First-principles data

1. CaLu₃ in No. 187: PBEsol D(E) averaged from about 0.2 eV below to about 0.2 eV above EF 1.609 states/eV per atom, Fermi velocity averaged over the Fermi surface 1.522 10⁵ m/s, Drude ħω_p (rms average over x, y and z) 2.014 eV, ħω_p,c 1.728 eV, direction-averaged ρλ 20.93 10⁻¹⁶ Ω m², ab-plane ρ × λ 19.34 10⁻¹⁶ Ω m²
2. Ga₂NP in No. 156: WC (remark: doubtful: the average over energy may be far from the value at the Fermi level itself, and can even change the other way) D(E) averaged from about 0.2 eV below to about 0.2 eV above EF 0.087 states/eV per atom
3. Ca₂Au₃As₄ in No. 99: mBEEF D(E) averaged from about 0.2 eV below to about 0.2 eV above EF 0.413 states/eV per atom
4. PtMoS₄ in No. 12: GFN1-xTB (tight binding) (remark: doubtful: it relaxed to a cell whose proportions differ from the given one's by over 8%) D(E) averaged from about 0.2 eV below to about 0.2 eV above EF 0.652 states/eV per atom
5. TaSnS₃Se in No. 6: HSE06 D(E) averaged from about 0.2 eV below to about 0.2 eV above EF 0.289 states/eV per atom
6. CaCd in No. 62: PBEsol D(E) averaged from about 0.2 eV below to about 0.2 eV above EF 0.843 states/eV per atom
7. Ti₂CoCuAl₄ in No. 166: revTPSS D(E) averaged from about 0.2 eV below to about 0.2 eV above EF 0.805 states/eV per atom
8. InCu₂Bi in No. 59: HSEsol D(E) averaged from about 0.2 eV below to about 0.2 eV above EF 0.312 states/eV per atom
9. Cr₃Ir in No. 223, under biaxial strain of +3% in the (001) plane, other dimensions fixed: r2SCAN D(E) averaged from about 0.2 eV below to about 0.2 eV above EF 1.557 states/eV per atom, E_strain 43.41 meV per atom, average in-plane stress (tensile positive) 17.49 GPa
10. Sc₂SbS in No. 166, lattice parameters set to Sc₂BiS values: PBEsol D(E) averaged from about 0.2 eV below to about 0.2 eV above EF 0.500 states/eV per atom, Fermi velocity averaged over the Fermi surface 4.530 10⁵ m/s, Voigt–Reuss–Hill shear modulus 45.90 GPa, modulus of elasticity (Hill average) 114.6 GPa, elastic modulus C11 126.1 GPa, elastic modulus C12 37.09 GPa
11. B2 RuAl in No. 221, (110) biaxial strain, ε = -1%: vdW-DF-cx D(E) averaged from about 0.2 eV below to about 0.2 eV above EF 0.788 states/eV per atom, Fermi velocity averaged over the Fermi surface 5.583 10⁵ m/s, E_strain 3.378 meV per atom, average in-plane stress (tensile positive) -4.218 GPa
12. MgZr₂Rh in No. 99, under 6 GPa pressure: HSE06 D(E) averaged from about 0.2 eV below to about 0.2 eV above EF 0.360 states/eV per atom, Fermi velocity averaged over the Fermi surface 5.125 10⁵ m/s